With HSE, we obtain for strontium lutetium fluoride (SrLuF5) (C2/c) a volume of the unit cell of 378.7 Å³, a number of formula units Z of 4 and a volume per atom of 13.53 Å³. With r²SCAN, we obtain for ThNi intermetallic (Pnma) a unit cell volume of 350.4 Å³ and a number of atoms in the cell of 16. Calculations on V3Fe3Sn4 intermetallic (P4/mmm) with r²SCAN yield a volume of the conventional unit cell of 180.5 Å³, a number of formula units Z of 1 and a volume per atom of 18.05 Å³. Calculations on CaPt4In intermetallic (F-43m) with r²SCAN yield a volume of the conventional unit cell (Z = 4) of 437.8 Å³. With GGA-PBE, we obtain for gadolinium lutetium nitride (GdLuN2) (R-3m) a volume of the conventional unit cell (hexagonal axes) of 173.6 Å³, a number of formula units Z of 3 and a volume per atom of 14.47 Å³. Calculations on Ni3B (trinickel boride) (Pnma) with revTPSS yield a conventional cell volume (Z = 4) of 144.8 Å³. With r²SCAN, we obtain for rock-salt HgS (Fm-3m) a cell volume (8 atoms) of 169.0 Å³ and a volume per atom of 21.12 Å³. With r²SCAN, we obtain for vanadium telluride (V3Te) (Pm-3n) a unit-cell volume (8 atoms) of 116.4 Å³. With r²SCAN, we obtain for rubidium silver ruthenium chloride (RbAgRuCl6) (P312) a unit cell volume of 271.5 Å³ and a number of formula units Z of 1. Calculations on LaRh2Al9 intermetallic (P6/mmm) with r²SCAN yield a cell volume of 220.9 Å³ and a number of atoms in the cell of 12. Calculations on BiAlSe2F4 (P1) with r²SCAN+rVV10 yield a conventional cell volume of 1163 Å³ and a number of atoms in the cell of 64. Calculations on ZnSnO3 (zinc metastannate) (P2/c) with MACE-MPA-0+D3(BJ) (machine-learned potential) yield a cell volume V of 227.4 Å³ and a number of atoms in the cell of 20.